Calculated properties

Cu3Y3SeS5 (P31m) was studied in DFT-PBEsol, where its frequency of the lowest Γ-point optical mode (negative values denote imaginary frequencies) equals 32.84 cm^-1.